Simulation summary

| Crystal | Space group | Theory | Result |
|---|---|---|---|
| TbAuIn | P-62m | r2SCAN | elastic modulus c11 155 GPa; elastic modulus c12 55.0 GPa; elastic modulus c13 83.1 GPa; elastic modulus c33 101 GPa; elastic modulus c44 62.3 GPa |
| SrPdCuZn | R3m | r2SCAN | elastic modulus c11 122 GPa; elastic modulus c12 52.5 GPa; elastic modulus c13 25.6 GPa; elastic modulus c33 83.6 GPa; elastic modulus c44 15.1 GPa; elastic modulus c14 3.1 GPa |
| Tm₂OsB₆ | Pbam | r2SCAN | elastic modulus c11 515 GPa; elastic modulus c12 69.4 GPa; elastic modulus c13 105 GPa; elastic modulus c22 524 GPa; elastic modulus c23 95.4 GPa; elastic modulus c33 468 GPa |
| SrAgCrTe3 | P21/m | r2SCAN+rVV10 | elastic modulus c11 47.9 GPa; elastic modulus c12 27.5 GPa; elastic modulus c13 35.7 GPa; elastic modulus c22 91.0 GPa; elastic modulus c23 31.1 GPa; elastic modulus c33 74.6 GPa |
| In₂Al | I4/mcm | r2SCAN | elastic modulus c11 63.9 GPa; elastic modulus c12 44.6 GPa; elastic modulus c13 42.3 GPa; elastic modulus c33 67.0 GPa; elastic modulus c44 6.6 GPa; elastic modulus c66 9.5 GPa |
| SrCu2GeS4 | C2 | r2SCAN | elastic modulus c44 21.2 GPa; elastic modulus c55 11.4 GPa; elastic modulus c66 33.2 GPa; elastic modulus c15 -0.5 GPa; elastic modulus c25 -2.7 GPa; elastic modulus c35 2.3 GPa |
| CaBi₂F₈ | I4/mmm | r2SCAN | elastic modulus c11 102 GPa; elastic modulus c12 76.7 GPa; elastic modulus c13 36.2 GPa; elastic modulus c33 105 GPa; elastic modulus c44 20.0 GPa; elastic modulus c66 39.6 GPa |
| ordered Ga₀.₂Al₀.₈P | Imm2 | r2SCAN | elastic modulus c11 170 GPa; elastic modulus c12 34.1 GPa; elastic modulus c13 65.9 GPa; elastic modulus c22 170 GPa; elastic modulus c23 66.1 GPa; elastic modulus c33 138 GPa |
| ZrSe₂S | P2₁/m | r2SCAN+rVV10 | elastic modulus c46 0.5 GPa |
| Sc₂W₂C₃ | C2/m | r2SCAN | elastic modulus c46 -10.5 GPa |
| BaGa2 | Imma | r2SCAN | elastic modulus c11 67.7 GPa; elastic modulus c12 20.6 GPa; elastic modulus c13 23.4 GPa; elastic modulus c22 89.3 GPa; elastic modulus c23 29.1 GPa; elastic modulus c33 48.7 GPa |
| Ag₄HgGe₂S₇ | Cc | r2SCAN | elastic modulus c11 79.6 GPa; elastic modulus c12 40.5 GPa; elastic modulus c13 48.3 GPa; elastic modulus c22 61.8 GPa; elastic modulus c23 39.8 GPa; elastic modulus c33 76.3 GPa |
| Sc₅P₄O | I4 | r2SCAN | elastic modulus c11 196 GPa; elastic modulus c12 63.0 GPa; elastic modulus c13 31.3 GPa; elastic modulus c33 210 GPa; elastic modulus c44 53.2 GPa; elastic modulus c66 62.9 GPa |
| BeCr₂O₄ | Pnma | r2SCAN+U | elastic modulus c11 371 GPa; elastic modulus c12 136 GPa; elastic modulus c13 147 GPa; elastic modulus c22 356 GPa; elastic modulus c23 147 GPa; elastic modulus c33 416 GPa |
| RuAl₃ | Cmcm | r2SCAN | elastic modulus c11 200 GPa; elastic modulus c12 89.7 GPa; elastic modulus c13 73.5 GPa; elastic modulus c22 308 GPa; elastic modulus c23 88.8 GPa; elastic modulus c33 257 GPa |
| Ni3Cu2Zn2 | C2/m | r2SCAN | elastic modulus c46 4.2 GPa |
| BaCaRhIn₂ | P4/mmm | r2SCAN | elastic modulus c11 130 GPa; elastic modulus c12 12.5 GPa; elastic modulus c13 18.0 GPa; elastic modulus c33 103 GPa; elastic modulus c44 14.8 GPa; elastic modulus c66 12.9 GPa |
| KSbSeS | P-1 | r2SCAN+rVV10 | elastic modulus c44 9.0 GPa; elastic modulus c55 8.2 GPa; elastic modulus c66 4.4 GPa; elastic modulus c14 -0.2 GPa; elastic modulus c15 -0.7 GPa; elastic modulus c16 1.9 GPa |
| BaCa₂MgSi₂O₈ | P-3m1 | r2SCAN | elastic modulus c11 191 GPa; elastic modulus c12 77.7 GPa; elastic modulus c13 59.1 GPa; elastic modulus c33 276 GPa; elastic modulus c44 61.2 GPa; elastic modulus c14 -9.2 GPa |
| ZrF4 | P-1 | r2SCAN | elastic modulus c44 27.9 GPa; elastic modulus c55 26.5 GPa; elastic modulus c66 88.6 GPa; elastic modulus c14 7.5 GPa; elastic modulus c15 -16.9 GPa; elastic modulus c16 25.1 GPa |
| La₂Al₇ | P-3m1 | r2SCAN | elastic modulus c11 128 GPa; elastic modulus c12 38.1 GPa; elastic modulus c13 44.5 GPa; elastic modulus c33 147 GPa; elastic modulus c44 51.7 GPa; elastic modulus c14 -5.9 GPa |
| La2TiS5 | Pnma | r2SCAN | elastic modulus c44 56.0 GPa; elastic modulus c55 35.5 GPa; elastic modulus c66 56.6 GPa |
| Ag₅Cu₂F₁₂ | C2/m | r2SCAN | elastic modulus c11 114 GPa; elastic modulus c12 72.4 GPa; elastic modulus c13 56.2 GPa; elastic modulus c22 118 GPa; elastic modulus c23 50.3 GPa; elastic modulus c33 65.9 GPa |
| Ca₄Cu | C2/m | r2SCAN | elastic modulus c46 0.2 GPa |
| Zr3GeO8 | I-42m | r2SCAN | elastic modulus c11 395 GPa; elastic modulus c12 196 GPa; elastic modulus c13 119 GPa; elastic modulus c33 341 GPa; elastic modulus c44 28.3 GPa; elastic modulus c66 99.7 GPa |
| Ni₃Si | Pm-3m | r2SCAN | elastic modulus c11 349 GPa; elastic modulus c12 187 GPa; elastic modulus c44 150 GPa |
| Ca₂PtSn₃ | Cm | r2SCAN | elastic modulus c11 102 GPa; elastic modulus c12 45.2 GPa; elastic modulus c13 34.2 GPa; elastic modulus c22 102 GPa; elastic modulus c23 55.6 GPa; elastic modulus c33 83.0 GPa |
| LaRh₂GeN | Cmcm | r2SCAN | elastic modulus c11 209 GPa; elastic modulus c12 134 GPa; elastic modulus c13 139 GPa; elastic modulus c22 250 GPa; elastic modulus c23 123 GPa; elastic modulus c33 271 GPa |
| L12 HoGa₃ | - | r2SCAN | elastic modulus c11 131 GPa; elastic modulus c12 48.4 GPa; elastic modulus c44 41.0 GPa |
| Sr2NbMoO6 | C2/m | r2SCAN+U | elastic modulus c44 52.5 GPa; elastic modulus c55 101 GPa; elastic modulus c66 45.8 GPa; elastic modulus c15 20.9 GPa; elastic modulus c25 -30.2 GPa; elastic modulus c35 -18.6 GPa |
| CrF₅ | P2₁ | r2SCAN+U+rVV10 | elastic modulus c11 43.9 GPa; elastic modulus c12 5.5 GPa; elastic modulus c13 7.5 GPa; elastic modulus c22 21.2 GPa; elastic modulus c23 8.8 GPa; elastic modulus c33 29.5 GPa |
| RbTb₂Ag₃Te₅ | Cmcm | r2SCAN+rVV10 | elastic modulus c11 75.0 GPa; elastic modulus c12 32.0 GPa; elastic modulus c13 17.4 GPa; elastic modulus c22 53.3 GPa; elastic modulus c23 19.3 GPa; elastic modulus c33 72.7 GPa |